Li2O (Fm-3m) by PBEsol → lowest optical-branch frequency at the BZ center (negative for an imaginary mode) 444.7 cm-1
RuVN2 (P-6m2) by PBE → lowest optical-branch frequency at the BZ center (negative for an imaginary mode) -159.5 cm-1
ordered Sc0.25Ga0.25Al0.5N (I-4) by PBEsol → lowest optical-branch frequency at the BZ center (negative for an imaginary mode) 226.7 cm-1, orientationally averaged electronic relative permittivity ε_r,∞ 5.705, lattice thermal conductivity at room temperature, averaged over x, y and z 46.93 W/(m·K), κ_L (⊥ c, 300 K) 48.43 W/(m·K), lattice thermal conductivity parallel to c (300 K) 43.92 W/(m·K), mean phonon thermal conductivity κ_ph at room temperature, excluding phonon-isotope scattering 47.97 W/(m·K)
TiRu2Ta (P4/mmm) by PBEsol → lowest optical-branch frequency at the BZ center (negative for an imaginary mode) 128.5 cm-1, ρ_ph(300 K) in the ab plane 38.05 μΩ·cm, phonon contribution to the c-axis resistivity at room temperature 35.72 μΩ·cm, electron-phonon mass enhancement parameter λ 0.822, electron mean free path at room temperature 4.035 nm